Calculations on the Os(0001)/SrO(110) interface with r²SCAN+rVV10 with HSE06 band edges yield an n-type barrier height of 1.86 eV.

Calculations on orthorhombic Ag₆Pd₆Sr [Immm] with r2SCAN yield an unscreened Drude ħω_p of 4.63 eV, a smallest principal Drude plasma energy ħω_p of 4.27 eV, an energy of the lowest plasmon mode of 7.42 eV, a negative of the ratio of the real to the imaginary part of the permittivity at 633 nm of 0.45, a solar absorptivity of the opaque material of 36 % and a visible light transmission (VLT) through a 10 nm film of 34 %.

With r2SCAN, we obtain for CdSb-type zinc monoantimonide an absolute value of the nuclear quadrupole coupling constant of antimony of 265 MHz and a highest Sb NQR frequency of 75.5 MHz.

Calculations on tetragonal HfNb₃Ta₂ [P4/mmm] with r2SCAN yield a perceptual lightness L* of 76, a CIE 1976 a* coordinate of 7, a b* value of 4 and a C*_ab of 8.

With r²SCAN+rVV10, we obtain for triclinic Ag₂BaSeSiTe₃ [P1] an effective mass of electrons at an angle of 12° to [110] of 0.31 mₑ, an effective mass of electrons at an angle of 19° to [101] of 0.43 mₑ and an effective mass of electrons at an angle of 10° to [11̄1̄] of 0.52 mₑ.

Calculations on the Fᵢ–Fᵢ pair in low quartz (silica) with HSE06 (remark: the host may rearrange around F_i–F_i(0)) yield a charge-state transition level (0/2-) referenced to the VBM of 3.36 eV and a charge-state transition level (0/2-) under the CBM of 4.43 eV.

Calculations on orthorhombic K₂P₂S₆ [Immm] with r²SCAN+rVV10 yield an energy above the hull (EAH) of 0.0 meV/atom, a cohesion energy of 3.54 eV atom⁻¹ and a volumetric mass density of 2.19 g/cm3.

With HSE06, we obtain for CsCdCl2Br [P4/mmm] an E_f of -1.54 eV atom⁻¹.